r²SCAN+rVV10 gives KAuMoO4 (Cmcm) a density of 4.92 g/cm³ and a cohesive energy of 4.78 eV/atom.

DFT-PBE predicts that Ba2YBiO6 (C2/m) has a density of 6.83 g/cm³ and a cohesive energy of 5.34 eV/atom.

r²SCAN+rVV10 predicts that NaPbLaCl6 (P3) has a density of 4.42 g/cm³, an energy above competing phases of -7 meV/atom and a cohesive energy of 4.06 eV/atom.

r²SCAN+rVV10 predicts that Cs2CrP2 (Cmcm) has a density of 3.99 g/cm³, an energy above competing phases of 217 meV/atom, a cohesive energy of 2.80 eV/atom and a states at Fermi level of 0.50 per eV per atom.

r²SCAN+U predicts that Ca6Ti6GeF40 (P-1) has a density of 2.62 g/cm³ and an energy above competing phases of 27 meV/atom.

r²SCAN+rVV10 predicts that Ge(NH2)2 (C2/c) has a density of 2.63 g/cm³, an energy above competing phases of 69 meV/atom and a cohesive energy of 3.53 eV/atom.

r²SCAN+U+rVV10 gives cubic cesium silver iron chloride a density of 4.03 g/cm³ and an energy above competing phases of -21 meV/atom.

DFT-r2SCAN predicts that Li3Ir2Sn3 (R3m) has a density of 9.65 g/cm³, a cohesive energy of 4.00 eV/atom and a states at Fermi level of 0.37 per eV per atom.

DFT-r2SCAN predicts that PtAu2Al6 (P-3m1) has a density of 7.78 g/cm³, an energy above competing phases of 8 meV/atom, a cohesive energy of 4.44 eV/atom and a states at Fermi level of 0.32 per eV per atom.

r²SCAN+rVV10 gives GeTeS (I212121) a density of 4.41 g/cm³, an energy above competing phases of 36 meV/atom and a cohesive energy of 3.40 eV/atom. Experiment gives GeTeS (α) a density of 5.1 g/cm³.

r²SCAN+U predicts that Cu4Co5O9 (Cm) has a density of 6.50 g/cm³ and an energy above competing phases of 72 meV/atom.

r²SCAN+rVV10 gives Cs2TlBiBr6 (Fm-3m) a density of 4.67 g/cm³, an energy above competing phases of 41 meV/atom and a cohesive energy of 2.89 eV/atom.